Task: estimate the r2SCAN result for La₂ScAg [I4/mmm, No. 139].
Answer: volume of the conventional unit cell (Z = 4) 456.6 Å³

Task: estimate the r2SCAN result for NaCuPO₄ [P2₁/c, No. 14].
Answer: unit cell volume (28 atoms) 306.3 Å³